Mg$_3$MnTe$_4$ (space group Pmn2$_1$) by r2SCAN+rVV10 → hull distance 14 meV atom⁻¹, cohesive energy 3.27 eV/atom, theoretical density 4.03 g/cc, SOC-corrected formation energy -0.890 eV/atom
KBiMgI$_6$ (space group P312) by r2SCAN+rVV10 → hull distance 29 meV atom⁻¹, cohesive energy 2.54 eV/atom, theoretical density 4.50 g/cc, SOC-corrected formation energy -0.941 eV/atom
sainfeldite (Ca$_5$(HAsO$_4$)$_2$(AsO$_4$)$_2$·4H$_2$O) by r²SCAN → hull distance 0.0 meV atom⁻¹, cohesive energy 4.50 eV/atom, theoretical density 2.99 g/cc; vs measured: density = 3.04 g/cm³ (sainfeldite)
PbIn2UBr8 (space group P-1) by r2SCAN+U → hull distance 61 meV atom⁻¹, theoretical density 4.67 g/cc
RbGe$_2$SbCl$_8$ (space group P$\bar{1}$) by r2SCAN+rVV10 → hull distance 71 meV atom⁻¹, cohesive energy 3.04 eV/atom, theoretical density 3.09 g/cc, SOC-corrected formation energy -1.184 eV/atom
LuSBr (space group Pmmn) by r2SCAN+rVV10 → hull distance 0.0 meV atom⁻¹, cohesive energy 5.28 eV/atom, theoretical density 5.77 g/cc; vs measured: density = 5.67 g/cm³ (FeOCl type, X-ray density)
Cs$_5$OsO$_6$ (space group C2/m) by r²SCAN → hull distance 2 meV atom⁻¹, cohesive energy 3.85 eV/atom, theoretical density 5.99 g/cc, SOC-corrected formation energy -1.471 eV/atom
Ba$_2$CdBi$_2$ (space group Ibam) by r2SCAN+rVV10 → hull distance 6 meV atom⁻¹, cohesive energy 3.12 eV/atom, theoretical density 6.80 g/cc, SOC-corrected formation energy -0.935 eV/atom
PbCu$_2$TeO$_6$ (space group P1) by r²SCAN → hull distance 85 meV atom⁻¹, cohesive energy 3.93 eV/atom, theoretical density 6.97 g/cc, SOC-corrected formation energy -0.901 eV/atom
Pb$_5$Ga$_2$Cl$_{12}$ (space group C2/m) by r2SCAN+rVV10 → hull distance 111 meV atom⁻¹, cohesive energy 3.21 eV/atom, theoretical density 5.01 g/cc, SOC-corrected formation energy -1.160 eV/atom
Cs2Pt3Po4 (space group Fmmm) by r2SCAN+rVV10 → hull distance 28 meV atom⁻¹, cohesive energy 3.82 eV/atom, theoretical density 8.95 g/cc, SOC-corrected formation energy -0.387 eV/atom
KNa$_3$FeH$_6$ (space group R$\bar{3}$m) by r²SCAN → hull distance 38 meV atom⁻¹, cohesive energy 2.27 eV/atom, theoretical density 1.81 g/cc
Rb$_2$Pd(IO$_3$)$_6$ (space group R$\bar{3}$) by r²SCAN → hull distance 0.0 meV atom⁻¹, cohesive energy 2.95 eV/atom, theoretical density 5.09 g/cc, SOC-corrected formation energy -0.562 eV/atom
SrPdUO$_6$ (space group P$\bar{3}$1c) by r²SCAN → hull distance 60 meV atom⁻¹, cohesive energy 5.55 eV/atom, theoretical density 6.46 g/cc, SOC-corrected formation energy -2.423 eV/atom
tetragonal potassium hexabromotellurate by r2SCAN+rVV10 → hull distance 8 meV atom⁻¹, cohesive energy 2.62 eV/atom, theoretical density 3.85 g/cc, SOC-corrected formation energy -1.139 eV/atom
LiBaHoTe$_3$ (space group Cmcm) by r2SCAN+rVV10 (remark: 4f levels left out) → hull distance 0.0 meV atom⁻¹, theoretical density 6.05 g/cc, SOC-corrected formation energy -1.722 eV/atom
ordered Ta$_{0.5}$Nb$_{0.5}$ON (space group C2/m) by r²SCAN → hull distance 41 meV atom⁻¹, cohesive energy 6.98 eV/atom, theoretical density 6.84 g/cc, SOC-corrected formation energy -2.041 eV/atom
Tl3Cu4USe6 (space group P2_1/c) by r²SCAN → hull distance 0.0 meV atom⁻¹, cohesive energy 3.68 eV/atom, theoretical density 7.78 g/cc, SOC-corrected formation energy -0.627 eV/atom
TiOCl (space group Pmmn) by r2SCAN+U+rVV10 → hull distance 0.0 meV atom⁻¹, theoretical density 3.21 g/cc; vs measured: density = 3.14 g/cm³ (orthorhombic)
Cs2Na2IrO4 (space group C2/m) by r²SCAN → hull distance 4 meV atom⁻¹, cohesive energy 3.84 eV/atom, theoretical density 5.73 g/cc, SOC-corrected formation energy -1.399 eV/atom
BaCaReN$_3$ (space group P6$_3$/mmc) by r²SCAN → hull distance 0.0 meV atom⁻¹, cohesive energy 5.32 eV/atom, theoretical density 5.87 g/cc, SOC-corrected formation energy -0.972 eV/atom
ReHCl$_6$ (space group P$\bar{1}$) by r2SCAN+rVV10 → hull distance 15 meV atom⁻¹, cohesive energy 3.06 eV/atom, theoretical density 3.71 g/cc, SOC-corrected formation energy -0.782 eV/atom
Mg$_3$MnSe$_4$ (space group Pmn2$_1$) by r2SCAN+rVV10 → hull distance 29 meV atom⁻¹, cohesive energy 3.77 eV/atom, theoretical density 3.57 g/cc
K$_2$SrMnF$_6$ (space group P2$_1$/c) by r2SCAN+U → hull distance 44 meV atom⁻¹, theoretical density 3.33 g/cc
Bi$_3$O$_4$F (space group C2) by r²SCAN → hull distance 31 meV atom⁻¹, cohesive energy 3.89 eV/atom, theoretical density 8.35 g/cc, SOC-corrected formation energy -1.337 eV/atom
FrBe4As3 (space group P4/mmm) by r²SCAN → hull distance 0.0 meV atom⁻¹, theoretical density 5.21 g/cc, SOC-corrected formation energy -0.326 eV/atom
CsGdZnTe3 (space group Cmcm) by r2SCAN+rVV10 → hull distance 0.0 meV atom⁻¹, cohesive energy 3.67 eV/atom, theoretical density 5.68 g/cc, SOC-corrected formation energy -1.289 eV/atom; vs measured: density = 5.679 g/cm³ (orthorhombic, 153 K, calculated from X-ray cell)
Ba$_2$Nb$_6$O$_{15}$(TeO$_3$)$_2$ (space group C2/m) by r²SCAN → hull distance 0.0 meV atom⁻¹, cohesive energy 6.13 eV/atom, theoretical density 5.16 g/cc, SOC-corrected formation energy -2.675 eV/atom
NaLa$_4$AuO$_8$ (space group Cmmm) by r²SCAN → hull distance 0.0 meV atom⁻¹, cohesive energy 6.01 eV/atom, theoretical density 7.08 g/cc, SOC-corrected formation energy -2.948 eV/atom
CeGdH2Cl4 (space group P-6m2) by r2SCAN+rVV10 → hull distance 14 meV atom⁻¹, cohesive energy 4.39 eV/atom, theoretical density 4.36 g/cc
Hg$_3$ZrTe$_2$Br$_6$ (space group C2/m) by r2SCAN+rVV10 → hull distance 34 meV atom⁻¹, cohesive energy 2.71 eV/atom, theoretical density 6.07 g/cc, SOC-corrected formation energy -0.860 eV/atom
C$_{14}$H$_{13}$N$_3$ (space group P$\bar{1}$) by r2SCAN+rVV10 → hull distance 175 meV atom⁻¹, cohesive energy 5.10 eV/atom, theoretical density 1.33 g/cc